Computed values

When O vacancy in amorphous Ta2O5 (mean over sites) is calculated with HSE06 (remark: this method missed its lab check; a learned potential made the glass; only 1 of 12 sites gave a value), the 0 → -1 charge transition level above the valence band top, atoms fixed in the relaxed structure of charge state 0 is 4.95 eV and the vertical (Franck–Condon) 0 → -1 transition level below the CBM is -0.10 eV.

We ran HSE06 on the point defect Ca_i in a-Al–O (40 at.% Al and 60 at.% O) (mean value for the sites sampled) (remark: this method missed its lab check; a learned potential made the glass; only 2 of 6 sites gave a value) and found that its +1 → +2 charge transition level above the valence band top, atoms fixed in the relaxed structure of charge state +1 is 2.19 eV, its vertical (Franck–Condon) +1 → +2 transition level below the CBM is 3.31 eV, its 0 → +1 charge transition level above the valence band top, atoms fixed in the relaxed structure of charge state 0 is 2.98 eV and its vertical (Franck–Condon) 0 → +1 transition level below the CBM is 2.37 eV.

When H on O's site in amorphous ZnSnO3 (mean over sites) is calculated with HSE06 (remark: this method missed its lab check; a learned potential made the glass; only 2 of 6 sites gave a value), the 0 → +1 charge transition level above the valence band top, atoms fixed in the relaxed structure of charge state 0 is 1.32 eV and the vertical (Franck–Condon) 0 → +1 transition level below the CBM is 1.11 eV.

We ran HSE06 on the point defect Pt_Si in a-Si–N–O (40 at.% Si, 40 at.% N and 20 at.% O) (mean value for the sites sampled) (remark: this method missed its lab check in oxides; a learned potential made the glass) and found that its 0 → -1 charge transition level above the valence band top, atoms fixed in the relaxed structure of charge state 0 is 2.91 eV, its vertical (Franck–Condon) 0 → -1 transition level below the CBM is 1.78 eV, its -1 → 0 charge transition level above the valence band top, atoms fixed in the relaxed structure of charge state -1 is 0.68 eV, its vertical (Franck–Condon) -1 → 0 transition level below the CBM is 4.01 eV, its -1 → -2 charge transition level above the valence band top, atoms fixed in the relaxed structure of charge state -1 is 3.90 eV and its vertical (Franck–Condon) -1 → -2 transition level below the CBM is 0.79 eV.

We ran HSE06 on the point defect P_O in a-In–Ga–Zn–O (14.3 at.% In, 14.3 at.% Ga, 14.3 at.% Zn and 57.1 at.% O) (mean value for the sites sampled) (remark: this method missed its lab check; a learned potential made the glass) and found that its 0 → +1 charge transition level above the valence band top, atoms fixed in the relaxed structure of charge state 0 is 0.64 eV, its vertical (Franck–Condon) 0 → +1 transition level below the CBM is 2.07 eV, its -1 → 0 charge transition level above the valence band top, atoms fixed in the relaxed structure of charge state -1 is 0.90 eV and its vertical (Franck–Condon) -1 → 0 transition level below the CBM is 1.79 eV.

We ran HSE06 on the point defect As_N in amorphous silicon-nitrogen (42.9 at.% Si and 57.1 at.% N) (mean value for the sites sampled) (remark: this method missed its lab check in oxides; a learned potential made the glass; only 3 of 6 sites gave a value) and found that its 0 → +1 charge transition level above the valence band top, atoms fixed in the relaxed structure of charge state 0 is 0.07 eV and its vertical (Franck–Condon) 0 → +1 transition level below the CBM is 4.19 eV.

When the point defect C_i in a-Zr–O (33.3 at.% Zr and 66.7 at.% O) (mean value for the sites sampled) is calculated with HSE06 (remark: this method missed its lab check; a learned potential made the glass), the -3 → -4 charge transition level above the valence band top, atoms fixed in the relaxed structure of charge state -3 is 4.72 eV, the vertical (Franck–Condon) -3 → -4 transition level below the CBM is 0.48 eV, the -4 → -3 charge transition level above the valence band top, atoms fixed in the relaxed structure of charge state -4 is 2.20 eV and the vertical (Franck–Condon) -4 → -3 transition level below the CBM is 3.01 eV.